| crystal | symmetry | case | theory | change in total magnetization [μB] |
|---|---|---|---|---|
| trizirconium tetranitride (Zr3N4) | Pnma, no. 62 | neutral Zr vacancy (V_Zr), Zr-rich growth conditions, 4c site at fractional coordinates (0.23, 0.25, 0.85) | r2SCAN | 0.0 |